First-principles data

With AMSET without the carriers' screening of phonons (r²SCAN's bands fitted to HSE06's, with spin-orbit coupling), we obtain for Te₃S (space group P3₁21) (temperature: 300, bands: hse06, carriers: electrons, doping: 19) a μ_e (AMSET, 300 K) of 76 cm²/(V s), an electron drift mobility along the second-best axis at T = 300 K from AMSET of 76 cm²/(V s), a ratio of POP to total scattering rate for electrons in the pristine crystal at T = 300 K of 79 %, a 1/τ_POP (electrons, pure crystal, 300 K) of 30.8 per ps, a μ_n from AMSET at 300 K and 10¹⁹ electrons/cm³ of 65 cm²/(V s) and an electron conductivity σ_n at 300 K (10¹⁹ electrons/cm³, AMSET) of 104 S/cm.